We ran r2SCAN meta-GGA on KSc(SO4)2 (P-3m1) and found that its energy above hull is 13 meV/atom, its cohesive energy is 4.99 eV/atom and its density is 2.55 g/cm³. Experiment gives KSc(SO4)2 (monoclinic, KFe(SO4)2 type, C2/m) a density of 2.58 g/cm³ (X-ray density).
When FrKMnCl4 (P2_1/m) is calculated with r2SCAN+U+rVV10, the energy above hull is 52 meV/atom, the density is 3.51 g/cm³ and the formation energy with spin-orbit coupling is -1.983 eV/atom.
When Ba6BiSb2At3 (C2/m) is calculated with r2SCAN+rVV10, the energy above hull is 0.0 meV/atom, the density is 5.63 g/cm³ and the formation energy with spin-orbit coupling is -1.490 eV/atom.
We ran r2SCAN+rVV10 on Ca3SnI8 (R-3m) and found that its energy above hull is 1 meV/atom, its cohesive energy is 3.33 eV/atom, its density is 4.30 g/cm³ and its formation energy with spin-orbit coupling is -1.497 eV/atom.
We ran r2SCAN meta-GGA on Na4TmSc3Se8 (R-3m) and found that its energy above hull is 4 meV/atom and its density is 4.55 g/cm³.
When K2TcF6 (P42/mnm) is calculated with r2SCAN meta-GGA, the energy above hull is 32 meV/atom, the cohesive energy is 4.30 eV/atom and the density is 2.87 g/cm³.
We ran r2SCAN meta-GGA on CaReO4Cl·2H2O (Cmcm) and found that its energy above hull is 0.0 meV/atom, its cohesive energy is 4.62 eV/atom, its density is 3.62 g/cm³ and its formation energy with spin-orbit coupling is -1.740 eV/atom.
We ran r2SCAN+rVV10 on RbAgZn2Cl6 (C2/c) and found that its energy above hull is 42 meV/atom, its cohesive energy is 2.95 eV/atom and its density is 3.19 g/cm³.